Simulation summary

GdFe2Si2 [I4/mmm] by DFT (r2SCAN) -> reflectivity (450 nm) 41 %, reflectivity (550 nm) 45 %, reflectivity (633 nm) 47 %, reflectivity (650 nm) 47 %
Cu3B6O12·H2O [Fdd2] by hybrid DFT (HSE06) -> theoretical smallest direct gap 3.95 eV